Simulation summary

MnGaGe in #139 was studied in r²SCAN, where its volume-specific absorption cross-section σ_abs/V of a small sphere in H₂O (400–700 nm) equals 12 μm²/μm³ and its volume-specific absorption cross-section σ_abs/V of a small sphere in H₂O (700–1350 nm) equals 6.4 μm²/μm³.
NaTa4Ni20Cu4Te4 in I4/mmm was studied in r2SCAN+rVV10, where its bulk elastic modulus equals 91 GPa.
ZrCuAl in Imma was studied in r²SCAN, where its interband contribution to ε_2 at 0.5 eV equals 56, its interband contribution to ε_2 at 0.75 eV equals 47, its interband contribution to ε_2 at 1 eV equals 40, its interband contribution to ε_2 at 1.25 eV equals 34, its interband contribution to ε_2 at 1.5 eV equals 28 and its interband contribution to ε_2 at 2 eV equals 17.
NiCm6Si2S14 in #143 was studied in r²SCAN, where its electron effective mass m* equals 15.00 m0.